Simulation summary

Task: estimate the MACE-MPA-0 (machine-learned potential) result for Li<sub>3</sub>VS<sub>3</sub>Se (space group No. 160).
Answer: unit cell volume (hexagonal axes) 681.4 Å³ and number of formula units Z 3